{"compound": "BiYSe₃", "space_group": "R3m", "method": "r2SCAN+rVV10", "average self-force constant of Y [N/m]": 127, "average self-force constant of Bi [N/m]": 96, "average self-force constant of Se [N/m]": 87}
{"compound": "gadolinium fluorosulfide", "space_group": "P4/nmm", "method": "r²SCAN", "average self-force constant of Gd [N/m]": 152, "average self-force constant of S [N/m]": 124, "average self-force constant of F [N/m]": 85}
{"compound": "C₄H₁₄F₂N₂O₁₀P₂U₂", "space_group": "P1̄", "method": "r2SCAN+rVV10", "average self-force constant of F [N/m]": 89}
{"compound": "NASICON-type silver titanium phosphate", "method": "r²SCAN", "average self-force constant of Ag [N/m]": 42, "average self-force constant of Ti [N/m]": 375, "average self-force constant of P [N/m]": 970, "average self-force constant of O [N/m]": 345}
{"compound": "G-phase Al₁₆Ni₇Ti₆", "method": "r²SCAN", "average self-force constant of Ti [N/m]": 134, "average self-force constant of Ni [N/m]": 152, "average self-force constant of Al [N/m]": 163}
{"compound": "Sm₃WO₉B", "space_group": "P6₃", "method": "r²SCAN", "average self-force constant of Sm [N/m]": 217, "average self-force constant of W [N/m]": 680, "average self-force constant of B [N/m]": 642, "average self-force constant of O [N/m]": 254}
{"compound": "CaTi2SnO6", "space_group": "Amm2", "method": "r²SCAN", "average self-force constant of Ca [N/m]": 103, "average self-force constant of Ti [N/m]": 436, "average self-force constant of Sn [N/m]": 163, "average self-force constant of O [N/m]": 196}
{"compound": "V₅KSe₈", "space_group": "Cm", "method": "r²SCAN", "average self-force constant of K [N/m]": 20, "average self-force constant of V [N/m]": 133, "average self-force constant of Se [N/m]": 119}
{"compound": "Cu₆GeMoS₈", "space_group": "P6₃mc", "method": "r²SCAN", "average self-force constant of Cu [N/m]": 81, "average self-force constant of Ge [N/m]": 225, "average self-force constant of Mo [N/m]": 443, "average self-force constant of S [N/m]": 163}
{"compound": "clausthalite (lead selenide)", "method": "r2SCAN+rVV10", "average self-force constant of Pb [N/m]": 47, "average self-force constant of Se [N/m]": 57}
{"compound": "C2H10CdCl4N2", "space_group": "P21/c", "method": "r2SCAN+rVV10", "average self-force constant of N [N/m]": 960, "average self-force constant of H [N/m]": 242, "average self-force constant of Cd [N/m]": 96, "average self-force constant of C [N/m]": 844, "average self-force constant of Cl [N/m]": 53}
{"compound": "dicobalt nitride", "space_group": "Pnnm", "method": "r²SCAN", "average self-force constant of Co [N/m]": 163, "average self-force constant of N [N/m]": 210}